First-principles data

We ran r2SCAN+rVV10 on a (10-1) slab of monoclinic C6H3Li2N3O7 (P2_1) (outermost layer H (out of LiH), subsurface H (out of NH), CO (out of LiCO2N), CH, a half-occupied layer of O, LiON (out of LiCO2N), C, O, N (out of NH), CON, Li (out of LiH) and O, from the bulk band edges) and found that its surface electron affinity is 3.76 eV.
We ran HSE06 on the (100) surface of KLi2(OH)3 (P21/m) (ending in H over O, from the bulk band edges) and found that its surface electron affinity is -0.91 eV.
When the (110) surface of Cs2KRhCl6 (Fm-3m) (14.9 Å film) is calculated with r2SCAN, the surface electron affinity is 4.00 eV.
When a (111) slab of elpasolite Cs2KFeF6 (outermost layer a half-occupied layer of K, subsurface Cs, from the bulk band edges) is calculated with r2SCAN+U, the surface electron affinity is 1.38 eV.
When the (010) surface of Sr2MoO4 (Pbca) (ending in O over Sr, from the bulk band edges) is calculated with HSE06, the surface electron affinity is 0.97 eV.
We ran r2SCAN on a (001) slab of tetragonal K2MgGeSe4 (I-42m) (10.0 Å thick film) and found that its surface electron affinity is 4.55 eV.
When a (110) slab of orthorhombic Gd2NCl3 (Pbcn) (outermost layer a half-occupied layer of Cl, subsurface Cl, pattern: 2 of 2 that end so, from the bulk band edges) is calculated with HSE06, the surface electron affinity is 2.33 eV.
When the (11-20) surface of Cs3Tl2Cl9 (R-3c) (ending in 2 Cl over 2 Cs, from the bulk band edges) is calculated with r2SCAN+rVV10, the surface electron affinity is 4.14 eV.
We ran N12-SX on a (110) slab of NaCl-type radium oxide (16.0 Å thick film) and found that its surface electron affinity is 1.00 eV.
When a (010) slab of monoclinic CeNbO4 (cerium orthoniobate) (C2/c) (outermost layer 2 O, subsurface Ce, from the bulk band edges) is calculated with r2SCAN+U, the surface electron affinity is 3.17 eV.
We ran PBEsol on the (110) surface of PbHfO3 (C2/m) (14.9 Å film) and found that its surface electron affinity is 2.56 eV.
We ran r2SCAN on the (11-20) surface of ZnGa4As4S (R3m) (ending in ZnGa4As4S over ZnGa4As4S, from the bulk band edges) and found that its surface electron affinity is 4.04 eV.